Calculated properties

Compound & Space group & System & Method & Result \\
\hline
CuAlGe & F$\bar{4}$3m & - & DFT-LDA & lowest Γ-point phonon frequency excluding acoustic modes (imaginary reported as negative) 121.8 cm-1 \\
Sn$_{2}$Se$_{3}$S & Pmn2$_{1}$ & - & HSE & computed E$_{g}$ 1.20 eV \\
Sn$_{2}$PtSSe$_{5}$ & P3m1 & under an applied pressure of 2 GPa & r2SCAN+rVV10 & lattice parameter a 3.740 angstrom; lattice constant c 16.87 angstrom; volumetric mass density 6.983 g/cm³; ⟨d$_{NN}$⟩ 2.609 angstrom; minimum distance from Pt to its nearest neighbors 2.443 angstrom; distance from Pt to its farthest first-shell neighbor 2.499 angstrom \\
PbSn$_{5}$S$_{6}$ & C2/m & - & PET-MAD-S 1.6 (machine-learned potential) & V/N 25.1 A^3/atom \\